Simulation summary

* PtRhSb₂ in P-3m1: r2SCAN absorption of a small sphere in water (400 to 700 nm) 22 μm²/μm³, absorption of a small sphere in water (700 to 1350 nm) 5.4 μm²/μm³
* Ca₃Cu₄Zn₄ in I-43m: r2SCAN absorption of a small sphere in water (400 to 700 nm) 29 μm²/μm³, absorption of a small sphere in water (700 to 1350 nm) 3.2 μm²/μm³
* Ca₃N₈Ta₃W in R-3m: r2SCAN absorption of a small sphere in water (400 to 700 nm) 11 μm²/μm³, absorption of a small sphere in water (700 to 1350 nm) 19 μm²/μm³
* ErV2Al20 in Fd-3m: r2SCAN absorption of a small sphere in water (400 to 700 nm) 9.8 μm²/μm³, absorption of a small sphere in water (700 to 1350 nm) 2.4 μm²/μm³
* AlBa in R-3m: r²SCAN+rVV10 absorption of a small sphere in water (400 to 700 nm) 28 μm²/μm³, absorption of a small sphere in water (700 to 1350 nm) 8.8 μm²/μm³
* MgAu2Al in P63/mmc: r2SCAN absorption of a small sphere in water (400 to 700 nm) 18 μm²/μm³, absorption of a small sphere in water (700 to 1350 nm) 5.7 μm²/μm³
* PtBi3Te in P21/m: r²SCAN+rVV10 absorption of a small sphere in water (400 to 700 nm) 11 μm²/μm³, absorption of a small sphere in water (700 to 1350 nm) 3.5 μm²/μm³
* CuLa₃Zn₃ in Imm2: r2SCAN absorption of a small sphere in water (400 to 700 nm) 25 μm²/μm³, absorption of a small sphere in water (700 to 1350 nm) 4.0 μm²/μm³
* Al₆InZn₁₂ in R-3m: r2SCAN absorption of a small sphere in water (400 to 700 nm) 4.8 μm²/μm³, absorption of a small sphere in water (700 to 1350 nm) 1.4 μm²/μm³